We ran r2SCAN+rVV10 shifted to the HSE06 gap on CsScSe2 [R-3m] and found that its computed E_onset − Eg is 0.78 eV, its direct absorption edge (α = 10 μm⁻¹) is 3.03 eV, its α_direct at λ = 589 nm is 0.00 per μm and its ideal solar cell efficiency η (thickness L = 0.5 μm, direct absorption) is 3.7 %.
We ran HSE06 hybrid DFT on Se incorporated on the O site in a-La40O60 (remark: this method failed its lab check; a learned potential made the glass; the carrier often lies away from the defect) and found that its site-to-site spread (1σ) of the (0/-1) transition level above the valence band maximum is 0.01 eV.
When ScNiC2 [Amm2] is calculated with DFT (PBEsol), the lowest Γ-point phonon frequency excluding acoustic modes (imaginary reported as negative) is 221.3 1/cm.
We ran r2SCAN meta-GGA on Sc2ZrNiCu2Ga3 [Amm2] and found that its minimum nickel–gallium bond distance d_min is 2.48 angstrom, its minimum copper–gallium bond distance d_min is 2.58 angstrom, its minimum scandium–copper bond distance d_min is 2.73 angstrom and its minimum zirconium–copper bond distance d_min is 2.74 angstrom.
We ran r2SCAN meta-GGA on CuGa [R3] and found that its mass density is 8.11 g/cm³, its crystal binding energy relative to isolated atoms is 3.40 eV atom⁻¹ and its DOS at the Fermi level is 0.212 per eV per atom.
We ran r2SCAN meta-GGA on C in an interstitial position in a-Mg14.29Al28.57O57.14 (mean over sites) (remark: the same calculation in HSE06 failed its lab check; a learned potential made the glass) and found that its charge-state transition level (3+/2+) referenced to the VBM is 0.02 eV, its charge-state transition level (2+/+) referenced to the VBM is 2.53 eV, its charge-state transition level (+/0) referenced to the VBM is 2.29 eV, its charge-state transition level (0/−) referenced to the VBM is 2.52 eV, its charge-state transition level (−/2−) referenced to the VBM is 3.50 eV and its charge-state transition level (2−/3−) referenced to the VBM is 3.22 eV.
When YMg2Ag2Sn2 [R-3m] is calculated with r2SCAN meta-GGA, the electric field gradient (EFG) Vzz at magnesium nuclei is 0.43 ×10²¹ V/m², the asymmetry parameter of the electric field gradient at Mg is 0.00, the magnitude of the Mg quadrupole coupling constant is 2.07 MHz, the maximum magnesium nuclear quadrupole resonance (NQR) frequency is 0.620 MHz, the electric field gradient (EFG) Vzz at silver nuclei is -0.49 ×10²¹ V/m² and the asymmetry parameter of the electric field gradient at Ag is 0.00.
When HfZrO4 [P-4m2] (at 10 GPa) is calculated with r2SCAN meta-GGA (remark: doubtful: two programs disagree under PBEsol), the direction-averaged lattice contribution to the thermal conductivity at 300 K is 7.428 W/m-K, the lattice thermal conductivity perpendicular to the c axis at 300 K is 8.210 W/m-K and the directionally averaged lattice thermal conductivity at 300 K without isotope scattering is 7.448 W/m-K.
We ran PET-OMat-S (machine-learned potential) on ordered Cd0.75Hg0.25Te [R3m] and found that its lowest Γ-point phonon frequency excluding acoustic modes (imaginary reported as negative) is 20.08 1/cm.
When Gd2Ir3Al9 [Cmcm] is calculated with r2SCAN meta-GGA, the bulk modulus B is 139 GPa.
We ran r2SCAN + spin-orbit coupling on electron transport in ZnZrO3 (zinc zirconate) [R-3c] and found that its maximum PF/τ at 300 K is 5.3 ×10¹⁰ W/(m K² s), its maximum PF/τ at 600 K is 19 ×10¹⁰ W/(m K² s) and its maximum PF/τ at 900 K is 38 ×10¹⁰ W/(m K² s).
When LiInMo3O8 [P3m1] (at 300 K) is calculated with r2SCAN+U, the 50% quantile of the κL-weighted phonon frequency distribution for a 100 nm grain size is 104 1/cm and the 90% quantile of the κL-weighted phonon frequency distribution for a 100 nm grain size is 212 1/cm.
When NiPd2Pt2 [R-3m] is calculated with r2SCAN meta-GGA, the site-resolved magnetic moment (Ni) is 1.16 μ_B, the site-resolved magnetic moment (Pd) is 0.35 μ_B and the site-resolved magnetic moment (Pt) is 0.30 μ_B.
When Rb2PbTh2Te6 [C2/m] (at 300 K) is calculated with r2SCAN+rVV10, the median group speed of heat-carrying modes in the direction of best heat conduction is 1.1 km s⁻¹ and the median lifetime of phonons carrying heat along the best-conducting direction is 15 ps.
We ran r2SCAN+rVV10 on amorphous 94.7SiO2-5.3Y2O3 (mol%) (remark: a learned potential made the glass; the cells have voids; this method failed its lab check; its conductivities tend to be low) and found that its Allen–Feldman thermal conductivity κAF at 300 K is 0.855 W/m-K and its thermal diffusivity α at 300 K is 0.492 mm²/s.
When SnBrCl [Pnma] is calculated with r2SCAN + spin-orbit coupling, the valence-band spin-splitting energy is 0.00 meV, the valence-band spin-splitting coefficient α is 0.00 eV Å, the conduction-band spin splitting is 0.00 meV and the linear spin-splitting coefficient of the conduction band is 0.00 eV Å.